First-principles data

Calculations on monoclinic strontium iridium oxide SrIrO4 (space group C2/c) with DFT (r2SCAN) yield a unit-cell volume of 361.2 Å³ and a number of formula units Z of 4.
Calculations on B2 AlRu with DFT (r2SCAN) yield a conventional cell volume of 26.52 Å³ and a number of formula units Z of 1.
Calculations on rhombohedral FeMgO12P3Ti (space group R3c) with r2SCAN+U yield a conventional cell volume (hexagonal axes, Z = 6) of 1298 Å³ and a volume per atom of 12.02 Å³.
Calculations on rhombohedral Sb (space group R-3m) with DFT-PBEsol yield a unit-cell volume (hexagonal axes) of 178.9 Å³ and a number of atoms in the cell of 6.
With DFT (r2SCAN), we obtain for tetragonal intermetallic Pd3Cu (space group P4/mmm) a unit cell volume (4 atoms) of 56.39 Å³.
With r2SCAN+rVV10, we obtain for PbGe4Te5 (space group R3m) a conventional cell volume (hexagonal axes) of 854.1 Å³, a number of formula units Z of 3 and a volume per atom of 28.47 Å³.
Calculations on cubic intermetallic ZrIr4Al (space group F-43m) with DFT (LDA) yield a conventional cell volume of 379.4 Å³ and a number of atoms in the cell of 24.
With DFT (r2SCAN), we obtain for tetragonal intermetallic La6YCd (space group P4mm) a unit cell volume of 284.9 Å³, a number of atoms in the cell of 8 and a volume per atom of 35.61 Å³.
Calculations on Ba3Al2TiO8 (space group Cm) with DFT-PBEsol yield a unit-cell volume (Z = 2) of 409.7 Å³ and a volume per atom of 14.63 Å³.
Calculations on Ba2SrMoO6 (space group Fm-3m) with DFT (r2SCAN) yield a unit cell volume (Z = 4) of 635.2 Å³.
Calculations on orthorhombic thallium nickel vanadium oxide Tl2NiVO4 (space group Imma) with PBE+U yield a unit cell volume (Z = 4) of 440.0 Å³ and a volume per atom of 13.75 Å³.
With r2SCAN+U, we obtain for La3CoAl2O9 (space group P-3m1) a unit cell volume (Z = 1) of 162.9 Å³.
With BEEF-vdW, we obtain for rhombohedral GeI2LaY (space group R3m) a unit cell volume (hexagonal axes, 15 atoms) of 560.1 Å³ and a volume per atom of 37.34 Å³.
With r2SCAN+D3(BJ)-ATM, we obtain for Se (space group P3121) (remark: doubtful: it relaxed to a cell whose proportions differ from the given one's by over 8%) a unit cell volume of 82.35 Å³ and a number of atoms in the cell of 3.
With TM, we obtain for TaRu (space group Cmmm) a unit cell volume (Z = 4) of 125.4 Å³ and a volume per atom of 15.68 Å³.
Calculations on orthorhombic tantalum niobium nitride TaNb5N6 (space group Pmm2) with MACE-MPA-0 (machine-learned potential) yield a unit-cell volume of 131.0 Å³ and a number of formula units Z of 1.
Calculations on Ag2PbAuCl6 (space group P-1) with r2SCAN+rVV10 yield a unit-cell volume (10 atoms) of 260.8 Å³.
With DFT (r2SCAN), we obtain for tetragonal intermetallic In2Rh (space group I4/mcm) a cell volume V (12 atoms) of 242.6 Å³.
With WC, we obtain for zinc-blende InSb (space group F-43m) a cell volume (Z = 4) of 274.2 Å³.
Calculations on elpasolite Cl6Cs2LiY with PET-MAD-S 1.6 (machine-learned potential) yield a unit cell volume (40 atoms) of 1156 Å³ and a volume per atom of 28.89 Å³.
With DFT-PBEsol, we obtain for tetragonal strontium copper phosphide SrCu2P2 (space group I4/mmm) a volume of the conventional unit cell (10 atoms) of 161.7 Å³ and a volume per atom of 16.17 Å³.
With r2SCAN+U, we obtain for rhombohedral magnesium scandium tantalum oxide Mg2ScTaO6 (space group R3) a conventional cell volume (hexagonal axes, Z = 3) of 330.6 Å³ and a volume per atom of 11.02 Å³.
Calculations on cubic InP (space group F-43m) with PBE+D3 yield a unit cell volume of 210.9 Å³, a number of formula units Z of 4 and a volume per atom of 26.36 Å³.
Calculations on hexagonal scandium magnesium boride Sc3MgB8 (space group P6/mmm) with DFT (r2SCAN) yield a cell volume of 119.2 Å³ and a number of atoms in the cell of 12.
Calculations on orthorhombic calcium tantalum oxide CaTaO3 (space group Pnma) with DFT (r2SCAN) yield a volume of the unit cell (20 atoms) of 244.2 Å³ and a volume per atom of 12.21 Å³.
With DFT (r2SCAN), we obtain for hexagonal intermetallic LaIr2Ga9 (space group P6/mmm) a volume of the unit cell (Z = 1) of 221.3 Å³.
Calculations on tetragonal beryllium aluminum sulfide BeAl2S4 (space group I-4) with DFT (r2SCAN) yield a volume of the unit cell (Z = 2) of 268.0 Å³.
With DFT (r2SCAN), we obtain for tetragonal barium gadolinium platinum oxide BaGd2PtO5 (space group P4/mbm) a unit cell volume (18 atoms) of 259.4 Å³.
With HSE06+D3(BJ), we obtain for triclinic C22H10Cl4N2 (space group P-1) a unit-cell volume of 466.9 Å³ and a number of formula units Z of 1.
Calculations on triclinic barium hafnium niobium telluride Ba2HfNbTe6 (space group P-1) with DFT (r2SCAN) yield a volume of the unit cell (Z = 4) of 1397 Å³.
With DFT (r2SCAN), we obtain for hexagonal intermetallic UAu2 (space group P6/mmm) a volume of the unit cell of 62.73 Å³ and a number of atoms in the cell of 3.
Calculations on Rh5CuZn6 (space group Immm) with DFT (r2SCAN) yield a volume of the conventional unit cell (24 atoms) of 316.3 Å³ and a volume per atom of 13.18 Å³.